Computed values

With EAM (force field), we obtain for trigonal Fe₇Al₂ (P3̄m1, trigonal) a unit cell volume of 111.9 Å³, a number of atoms in the cell of 9 and a volume per atom of 12.43 Å³.
With r²SCAN, we obtain for rhombohedral Rb₃Sc₂F₉ (R3̄c, rhombohedral) a unit cell volume (hexagonal axes, 84 atoms) of 1404 Å³.
Calculations on monoclinic K₂Os₃NbO₁₂ (C2, monoclinic) with r²SCAN yield a cell volume V (Z = 2) of 532.8 Å³.
Calculations on trigonal CsOH (P3m1, trigonal) with r²SCAN yield a unit-cell volume of 66.45 Å³, a number of atoms in the cell of 3 and a volume per atom of 22.15 Å³.